Crystal & Space group & Method & Result \\
\hline
CuO$_{7}$P$_{2}$Pd & C2/c, No. 15 & r²SCAN & square root of the per-axis mean-square displacement (MSD) of Cu at 0 K 0.043 angstrom; square root of the per-axis mean-square displacement (MSD) of Pd at 0 K 0.035 angstrom; square root of the per-axis mean-square displacement (MSD) of P at 0 K 0.041 angstrom; square root of the per-axis mean-square displacement (MSD) of O at 0 K 0.058 angstrom \\
TiSn7O16 & Immm & r²SCAN & square root of the per-axis mean-square displacement (MSD) of Ti at 0 K 0.039 angstrom; square root of the per-axis mean-square displacement (MSD) of Sn at 0 K 0.029 angstrom; square root of the per-axis mean-square displacement (MSD) of O at 0 K 0.053 angstrom \\
Ba$_{3}$InLaO$_{6}$ & R$\bar{3}$c, No. 167 & r²SCAN & square root of the per-axis mean-square displacement (MSD) of Ba at 0 K 0.037 angstrom; square root of the per-axis mean-square displacement (MSD) of La at 0 K 0.034 angstrom; square root of the per-axis mean-square displacement (MSD) of In at 0 K 0.033 angstrom; square root of the per-axis mean-square displacement (MSD) of O at 0 K 0.064 angstrom \\
GdLiO$_{2}$ & Pnma, No. 62 & r²SCAN & square root of the per-axis mean-square displacement (MSD) of Li at 0 K 0.085 angstrom; square root of the per-axis mean-square displacement (MSD) of Gd at 0 K 0.031 angstrom; square root of the per-axis mean-square displacement (MSD) of O at 0 K 0.057 angstrom \\
GaHfNi$_{2}$ & Fm$\bar{3}$m, No. 225 & r²SCAN & square root of the per-axis mean-square displacement (MSD) of Ni at 0 K 0.049 angstrom; square root of the per-axis mean-square displacement (MSD) of Hf at 0 K 0.032 angstrom; square root of the per-axis mean-square displacement (MSD) of Ga at 0 K 0.040 angstrom \\
AlCrF$_{6}$ & R$\bar{3}$, No. 148 & r²SCAN+U & square root of the per-axis mean-square displacement (MSD) of Al at 0 K 0.043 angstrom; square root of the per-axis mean-square displacement (MSD) of Cr at 0 K 0.036 angstrom; square root of the per-axis mean-square displacement (MSD) of F at 0 K 0.058 angstrom \\
DyNiB4 & I4/mmm, no. 139 & r²SCAN & square root of the per-axis mean-square displacement (MSD) of Dy at 0 K 0.030 angstrom; square root of the per-axis mean-square displacement (MSD) of Ni at 0 K 0.037 angstrom; square root of the per-axis mean-square displacement (MSD) of B at 0 K 0.054 angstrom \\
Fe5B3 & I4/mcm & r²SCAN & square root of the per-axis mean-square displacement (MSD) of Fe at 0 K 0.037 angstrom; square root of the per-axis mean-square displacement (MSD) of B at 0 K 0.057 angstrom \\
NiAs-type CoSe & P63/mmc & r²SCAN & square root of the per-axis mean-square displacement (MSD) of Co at 0 K 0.045 angstrom; square root of the per-axis mean-square displacement (MSD) of Se at 0 K 0.042 angstrom \\
CaLa$_{2}$O$_{6}$Rh & P2$_{1}$/c, No. 14 & r²SCAN & square root of the per-axis mean-square displacement (MSD) of Ca at 0 K 0.043 angstrom; square root of the per-axis mean-square displacement (MSD) of La at 0 K 0.035 angstrom; square root of the per-axis mean-square displacement (MSD) of Rh at 0 K 0.030 angstrom; square root of the per-axis mean-square displacement (MSD) of O at 0 K 0.059 angstrom \\
F$_{2}$OPb$_{2}$ & P4$_{2}$/nmc, No. 137 & r²SCAN & square root of the per-axis mean-square displacement (MSD) of Pb at 0 K 0.035 angstrom; square root of the per-axis mean-square displacement (MSD) of O at 0 K 0.061 angstrom; square root of the per-axis mean-square displacement (MSD) of F at 0 K 0.077 angstrom \\